Calculated properties

## orthorhombic Cd4OS3 (space group Pmn21, #31), point defect F_O
HSE06 hybrid DFT results
(0/+1) CTL above the VBM: 1.75 eV
(0/+1) CTL below the CBM: 0.02 eV

## LaCoPdP2, (110) film, about 8 Å thick ({100} on the underlying tetragonal axes), with Ni for the outermost Co
HISS results
E_vac − EF: 4.14 eV

## orthorhombic Sr5GeSb2 (space group Pnma, #62)
r2SCAN+rVV10 results
hole mass along the a-axis: 0.92 mₑ
hole effective mass along the b axis: 2.6 mₑ
mh* (∥ c): 3.2 mₑ

## rhombohedral Mg3Na2Cl8 (space group R-3m, #166)
HSE06 hybrid DFT results
calculated Eg^dir: 6.64 eV
calculated band gap with SOC: 6.57 eV

## monoclinic SnHgLi2SeTe3 (space group Cm, #8), +1.6% [010] uniaxial strain
HSE06 hybrid DFT results
remark: without LO-TO splitting
highest-frequency Γ mode without LO–TO splitting: 342 cm^-1

## triclinic C24H30Fe4O14 (space group P-1, #2)
r2SCAN+rVV10 results
average electron effective mass: 8.40 mₑ

## Sc4GaCSb (space group Cmcm)
r2SCAN meta-GGA results
solar-weighted absorptance of an optically thick sample: 52 %
daylight transmittance of a 10 nm film: 34 %
hyperbolic window width: 0.00 eV
⟨ε2^inter⟩ (800–2500 nm): 23

## tetragonal Sr2CuO5C (space group I4/m, #87)
r2SCAN meta-GGA results
E_f: -2.21 eV per atom

## monoclinic Pb2HgO6S (space group C2, #5)
r2SCAN meta-GGA results
average electron effective mass: 0.97 mₑ

## Hg0.5Zn0.5Se0.5Te0.5/GaSb heterojunction, pseudomorphic on GaSb(110)
HSE06 + spin-orbit coupling results
remark: this method failed a lab check: barrier for electrons
conduction band offset ΔEc (positive if lower in Hg0.5Zn0.5Se0.5Te0.5): 0.643 eV

## monoclinic SnTiCa2O6 (space group P21/c, #14)
HSE06 hybrid DFT results
net magnetic moment μ: 0.00 μ_B/atom

## Ta2RuPtSn2 (space group I-42d), at 600 K
r2SCAN meta-GGA results
κ_lat (a axis): 6.1 W/m·K
lattice thermal conductivity along the b axis: 6.1 W/m·K
κL,c: 5.7 W/m·K

## orthorhombic BeCdSe2 (space group Pmc21, #26)
r2SCAN meta-GGA results
remark: without LO-TO splitting
highest-frequency Γ mode without LO–TO splitting: 514 cm^-1

## trigonal Ba2H3I (space group P-3m1, #164)
r2SCAN meta-GGA results
calculated direct band gap with SOC: 3.09 eV

## monoclinic Zn2LiNaCl6 (space group C2/c, #15)
r2SCAN+rVV10 results
E_hull: 14 meV per atom
cohesive energy: 3.10 eV per atom
density: 2.77 g/cm3

## HfSi2 (space group Fddd)
r2SCAN meta-GGA results
shear modulus: 111 GPa
Young's modulus E: 264 GPa
Poisson's ratio: 0.19
density: 8.12 g/cm3
hydrostatic bulk modulus: 139 GPa
AU: 0.34
measured: HfSi2 (orthorhombic, Cmcm): density 8.03 g/cm³ (theoretical (X-ray) density)